r2SCAN shifted to the HSE06 gap run on Sr2Cu2TeSF2 (No. 99) finished: calculated onset above band gap = 0.11 eV, onset of direct absorption at 10 per μm = 3.64 eV, direct absorption at 589 nm = 0.00 per μm, efficiency of an ideal solar cell 0.5 μm thick by direct absorption = 13.4 %
r2SCAN+rVV10 shifted to the HSE06 gap run on In2S5 (No. 9) finished: calculated onset above band gap = 0.10 eV, onset of direct absorption at 10 per μm = 2.98 eV, direct absorption at 589 nm = 1.3 per μm, efficiency of an ideal solar cell 0.5 μm thick by direct absorption = 19.8 %
r2SCAN+rVV10 shifted to the HSE06 gap run on ordered ZnTe0.5Se0.5 (No. 160) finished: calculated onset above band gap = 0.36 eV, onset of direct absorption at 10 per μm = 3.47 eV, direct absorption at 589 nm = 1.9 per μm, efficiency of an ideal solar cell 0.5 μm thick by direct absorption = 23.0 %
r2SCAN shifted to the HSE06 gap run on LaCeMn2Sb2O2 (P4mm) finished: calculated onset above band gap = 0.32 eV, onset of direct absorption at 10 per μm = 2.22 eV, direct absorption at 589 nm = 2.4 per μm, efficiency of an ideal solar cell 0.5 μm thick by direct absorption = 21.7 %
r2SCAN+rVV10 shifted to the HSE06 gap run on C19H10ClNO4 (No. 9) finished: calculated onset above band gap = 0.00 eV, onset of direct absorption at 10 per μm = 2.05 eV, direct absorption at 589 nm = 12 per μm, efficiency of an ideal solar cell 0.5 μm thick by direct absorption = 16.9 %
r2SCAN+rVV10 shifted to the HSE06 gap run on CdAlSbPo (No. 160) finished: calculated onset above band gap = 0.14 eV, onset of direct absorption at 10 per μm = 2.26 eV, direct absorption at 589 nm = 7.4 per μm, efficiency of an ideal solar cell 0.5 μm thick by direct absorption = 25.7 %
r2SCAN+rVV10 shifted to the HSE06 gap run on PdSe8Cl2 (No. 61) finished: calculated onset above band gap = 0.13 eV, onset of direct absorption at 10 per μm = 2.51 eV, direct absorption at 589 nm = 0.00 per μm, efficiency of an ideal solar cell 0.5 μm thick by direct absorption = 14.9 %
r2SCAN shifted to the HSE06 gap run on Sr2BiRuO6 (No. 12) finished: calculated onset above band gap = 0.10 eV, onset of direct absorption at 10 per μm = 1.70 eV, direct absorption at 589 nm = 30 per μm, efficiency of an ideal solar cell 0.5 μm thick by direct absorption = 30.3 %